Simulation summary

Task: estimate the r2SCAN+U result for monoclinic CsKPuBr$_6$ in Cc.
Answer: band centre from the valence band top (filled shells, Pu 5f) -1.67 eV, electrons per atom (filled shells, Br 4p) 5.4 and band centre from the valence band top (filled shells, Br 4p) -1.16 eV

Task: estimate the r2SCAN+rVV10 result for Ba2Ge2Se5 in Pnma.
Answer: band centre from the valence band top (filled shells, Se 4p) -2.08 eV

Task: estimate the r2SCAN+rVV10 result for monoclinic Rb$_3$KU$_2$Te$_6$ in C2/m.
Answer: band centre from the valence band top (filled shells, U 5f) -0.69 eV, electrons per atom (filled shells, Te 5s) 1.7, band centre from the valence band top (filled shells, Te 5s) -10.12 eV, electrons per atom (filled shells, Te 5p) 4.7 and band centre from the valence band top (filled shells, Te 5p) -1.70 eV

Task: estimate the r2SCAN+rVV10 result for rhombohedral TlSrTeBr in R3m.
Answer: band centre from the valence band top (filled shells, Te 5p) -1.24 eV, electrons per atom (filled shells, Br 4p) 5.7 and band centre from the valence band top (filled shells, Br 4p) -3.36 eV

Q: What does r²SCAN give for orthorhombic SrBi$_3$CuS$_6$ in Pmc2$_1$?
A: The band centre from the valence band top (filled shells, S 3p) is -3.02 eV.

Q: What does r2SCAN+rVV10 give for orthorhombic KPtPaTe$_3$ in Cmcm?
A: The band centre from the valence band top (filled shells, Pa 5f) is -1.39 eV, the electrons per atom (filled shells, Te 5s) is 1.7, the band centre from the valence band top (filled shells, Te 5s) is -11.48 eV, the electrons per atom (filled shells, Te 5p) is 4.3 and the band centre from the valence band top (filled shells, Te 5p) is -3.12 eV.

Task: estimate the r2SCAN+U+rVV10 result for CsPb2MnCl8 in P-1.
Answer: band centre from the valence band top (filled shells, Mn 3d) -3.67 eV, electrons per atom (filled shells, Cl 3p) 5.5 and band centre from the valence band top (filled shells, Cl 3p) -1.83 eV

Q: What does r²SCAN give for sodium silver aluminum arsenide (Na2AgAlAs2) in Ibam, No. 72?
A: The band centre from the valence band top (filled shells, As 4p) is -2.52 eV.

Q: What does r2SCAN+U+rVV10 give for trigonal TlBaCrCl$_6$ in P-31c?
A: The band centre from the valence band top (filled shells, Cr 3d) is -2.39 eV, the electrons per atom (filled shells, Cl 3p) is 5.6 and the band centre from the valence band top (filled shells, Cl 3p) is -2.08 eV.

Q: What does r2SCAN+rVV10 give for orthorhombic BaBi$_2$Te$_4$ in Cmcm?
A: The band centre from the valence band top (filled shells, Te 5s) is -10.18 eV, the electrons per atom (filled shells, Te 5p) is 4.7 and the band centre from the valence band top (filled shells, Te 5p) is -1.64 eV.

Q: What does r2SCAN+rVV10 give for rhombohedral Rb$_4$CeSc$_3$Te$_8$ in R-3m?
A: The band centre from the valence band top (filled shells, Sc 3d) is -2.58 eV, the electrons per atom (filled shells, Te 5s) is 1.8, the band centre from the valence band top (filled shells, Te 5s) is -10.89 eV, the electrons per atom (filled shells, Te 5p) is 4.9 and the band centre from the valence band top (filled shells, Te 5p) is -2.52 eV.

Task: estimate the r2SCAN+rVV10 result for monoclinic TlZnSbSe$_3$ in P2$_1$/m.
Answer: band centre from the valence band top (filled shells, Sb 5s) -8.29 eV, electrons per atom (filled shells, Sb 5p) 2.4, electrons per atom (filled shells, Se 4p) 4.7 and band centre from the valence band top (filled shells, Se 4p) -2.62 eV

Q: What does r2SCAN+rVV10 give for K3NaNp2S6 in C2/m?
A: The band centre from the valence band top (filled shells, S 3p) is -1.81 eV.

Q: What does r2SCAN+rVV10 give for Fr2Pd3NpS6 in Fmmm?
A: The band centre from the valence band top (filled shells, S 3p) is -2.47 eV.

Task: estimate the r2SCAN+rVV10 result for Ba3Ge2As4 in C2/c.
Answer: band centre from the valence band top (filled shells, As 4s) -9.88 eV, electrons per atom (filled shells, As 4p) 4.3 and band centre from the valence band top (filled shells, As 4p) -1.70 eV

Q: What does r2SCAN+U give for tetragonal LiMnInCl$_6$ in P4$_2$nm?
A: The band centre from the valence band top (filled shells, Cl 3p) is -1.98 eV.

Task: estimate the r2SCAN+rVV10 result for rhombohedral Tl$_4$YAc$_3$Te$_8$ in R-3m.
Answer: band centre from the valence band top (filled shells, Ac 5f) -3.01 eV, electrons per atom (filled shells, Te 5s) 1.7, band centre from the valence band top (filled shells, Te 5s) -10.58 eV, electrons per atom (filled shells, Te 5p) 4.5 and band centre from the valence band top (filled shells, Te 5p) -2.11 eV

Q: What does r2SCAN+rVV10 give for monoclinic K$_3$SnTe$_3$ in P2$_1$/c?
A: The band centre from the valence band top (filled shells, Te 5s) is -9.98 eV, the electrons per atom (filled shells, Te 5p) is 4.9 and the band centre from the valence band top (filled shells, Te 5p) is -1.21 eV.

Q: What does r2SCAN+rVV10 give for tetragonal Cs$_2$GaBr$_5$ in I4mm?
A: The band centre from the valence band top (filled shells, Br 4p) is -1.36 eV.

Q: What does r2SCAN+rVV10 give for NbIBr3Cl in P-1?
A: The band centre from the valence band top (filled shells, Cl 3p) is -2.30 eV.

Q: What does r2SCAN+U+rVV10 give for TlCo2SnCl8 in R-3?
A: The band centre from the valence band top (filled shells, Sn 5s) is -6.23 eV, the electrons per atom (filled shells, Sn 5p) is 1.6, the electrons per atom (filled shells, Cl 3p) is 5.5 and the band centre from the valence band top (filled shells, Cl 3p) is -3.28 eV.

Task: estimate the r2SCAN+rVV10 result for orthorhombic FrCuUSe$_3$ in Cmcm.
Answer: band centre from the valence band top (filled shells, Se 4p) -2.84 eV

Q: What does r²SCAN give for chalcopyrite Ga$_2$AsP?
A: The band centre from the valence band top (filled shells, As 4p) is -2.90 eV, the electrons per atom (filled shells, P 3p) is 3.7 and the band centre from the valence band top (filled shells, P 3p) is -3.28 eV.

Task: estimate the r2SCAN+rVV10 result for Tl2AgIrCl6 in Fm-3m.
Answer: band centre from the valence band top (filled shells, Ir 5d) -2.10 eV, electrons per atom (filled shells, Cl 3p) 5.4 and band centre from the valence band top (filled shells, Cl 3p) -3.17 eV